DFT results

At the DFT-r2SCAN level, Co2HfSi in Fm-3m shows a cell volume of 206.6 Å³, a number of formula units Z of 4 and a volume per atom of 12.91 Å³.
At the DFT-r2SCAN level, NbPd6Ag in P4/mmm, #123 shows a unit cell volume (Z = 1) of 123.0 Å³.
According to DFT-PBE, HfZr3Si4 in Pmm2, #25 has a unit-cell volume of 145.5 Å³, a number of formula units Z of 1 and a volume per atom of 18.19 Å³.
According to LAK, Mn7SiO12 in I41/acd has a cell volume V (160 atoms) of 1709 Å³ and a volume per atom of 10.68 Å³.